With PET-OMat-S (machine-learned potential), we obtain for spinel ZnAl2S4 a volume of the conventional unit cell (Z = 8) of 1025 Å³ and a volume per atom of 18.31 Å³.

Calculations on Cs3BSe3O12 [P2_1/c] with DFT (r2SCAN) yield a volume of the conventional unit cell (Z = 4) of 1436 Å³ and a volume per atom of 18.89 Å³.

With DFT (r2SCAN), we obtain for ErFeZn2 [P-1] a volume of the conventional unit cell (80 atoms) of 1395 Å³.

Calculations on corundum-type Mg4Ta2O9 [P-3c1] with DFT-PBEsol yield a volume of the conventional unit cell (30 atoms) of 323.0 Å³.

Calculations on CaYGe2 [Amm2] with PET-OMAD-S (machine-learned potential) yield a volume of the conventional unit cell of 181.7 Å³, a number of atoms in the cell of 8 and a volume per atom of 22.71 Å³.

Calculations on Al4PAs3 [Amm2] with DFT (r2SCAN) yield a volume of the conventional unit cell (16 atoms) of 356.4 Å³.

Calculations on YLu2F3Br6 [C2/m] with r2SCAN+D3(BJ) yield a volume of the conventional unit cell of 665.1 Å³ and a number of formula units Z of 2.

With DFT (r2SCAN), we obtain for Ag5Au6Bi [Immm] a volume of the conventional unit cell (Z = 2) of 441.6 Å³ and a volume per atom of 18.40 Å³.

With MACE-MPA-0+D3(BJ) (machine-learned potential), we obtain for orthorhombic perovskite KNbO3 a volume of the conventional unit cell of 133.6 Å³ and a number of atoms in the cell of 10.

With DFT (r2SCAN), we obtain for NbVMo2 [Imm2] a volume of the conventional unit cell (Z = 2) of 124.5 Å³ and a volume per atom of 15.57 Å³.

With DFT (r2SCAN), we obtain for TiRu2O6 [P2_1/c] a volume of the conventional unit cell of 189.5 Å³ and a number of formula units Z of 2.

With DFT (r2SCAN), we obtain for CaPd2Al4 [P4_2/mnm] a volume of the conventional unit cell of 246.7 Å³ and a number of formula units Z of 2.

Calculations on Na2Re2AsP [P4mm] with PET-OMat-S (machine-learned potential) yield a volume of the conventional unit cell (6 atoms) of 114.2 Å³.

Calculations on cubic perovskite KTaO3 with MS2 yield a volume of the conventional unit cell (5 atoms) of 63.35 Å³.

With DFT (r2SCAN), we obtain for Ru6MoSi6 [P6/mmm] a volume of the conventional unit cell (Z = 1) of 182.4 Å³.

Calculations on K2Dy4Cu4Se9 [C2/m] with DFT (r2SCAN) yield a volume of the conventional unit cell of 903.6 Å³ and a number of formula units Z of 2.